Calculations on InAlP₂ (space group P4̄m2) (at 600 K) with r²SCAN yield a third- to second-order force ratio F_3/F_2 in percent at classical thermal displacements of 22, a four-phonon share of heat-carrying phonon scattering in per cent of 14 and a coherence contribution to lattice thermal conductivity in percent of 1.
Calculations on BaZr(BO3)2 (space group R-3c) (at 300 K) with r²SCAN yield a third- to second-order force ratio F_3/F_2 in percent at classical thermal displacements of 14, a four-phonon share of heat-carrying phonon scattering in per cent of 27 and a coherence contribution to lattice thermal conductivity in percent of 22.
With r²SCAN, we obtain for LuY3O6 (space group C2) (at 300 K) a third- to second-order force ratio F_3/F_2 in percent at classical thermal displacements of 14, a four-phonon share of heat-carrying phonon scattering in per cent of 2 and a coherence contribution to lattice thermal conductivity in percent of 5.
Calculations on Ca₂NAt (space group R3̄m) (at 300 K) with r²SCAN yield a third- to second-order force ratio F_3/F_2 in percent at classical thermal displacements of 15, a four-phonon share of heat-carrying phonon scattering in per cent of 12 and a coherence contribution to lattice thermal conductivity in percent of 4.
With r²SCAN, we obtain for Nb2Co2GaBi (space group I-42d) (at 600 K) a third- to second-order force ratio F_3/F_2 in percent at classical thermal displacements of 17, a four-phonon share of heat-carrying phonon scattering in per cent of 5 and a coherence contribution to lattice thermal conductivity in percent of 5.
With r²SCAN, we obtain for SrGeWO6 (space group P312) (at 600 K) a third- to second-order force ratio F_3/F_2 in percent at classical thermal displacements of 20, a four-phonon share of heat-carrying phonon scattering in per cent of 12 and a coherence contribution to lattice thermal conductivity in percent of 22.
Calculations on ZrAuIn (space group F4̄3m) (at 300 K) with r²SCAN yield a third- to second-order force ratio F_3/F_2 in percent at classical thermal displacements of 15, a four-phonon share of heat-carrying phonon scattering in per cent of 6 and a coherence contribution to lattice thermal conductivity in percent of 0.00.
With r²SCAN, we obtain for CsErP₂O₇ (space group P2₁/c) (at 300 K) a third- to second-order force ratio F_3/F_2 in percent at classical thermal displacements of 13.
Calculations on CeHf₇O₁₆ (space group P1̄) (at 600 K) with r²SCAN yield a third- to second-order force ratio F_3/F_2 in percent at classical thermal displacements of 17 and a four-phonon share of heat-carrying phonon scattering in per cent of 12.
With r2SCAN+rVV10, we obtain for CrNbS5 (space group P21/m) (at 300 K) a third- to second-order force ratio F_3/F_2 in percent at classical thermal displacements of 17, a four-phonon share of heat-carrying phonon scattering in per cent of 4 and a coherence contribution to lattice thermal conductivity in percent of 2.
With r²SCAN, we obtain for Lu2WO6 (space group P2/c) (at 300 K) a third- to second-order force ratio F_3/F_2 in percent at classical thermal displacements of 13, a four-phonon share of heat-carrying phonon scattering in per cent of 4 and a coherence contribution to lattice thermal conductivity in percent of 10.
Calculations on YIn(BO₃)₂ (space group R3̄) (at 600 K) with r²SCAN yield a third- to second-order force ratio F_3/F_2 in percent at classical thermal displacements of 20, a four-phonon share of heat-carrying phonon scattering in per cent of 9 and a coherence contribution to lattice thermal conductivity in percent of 9.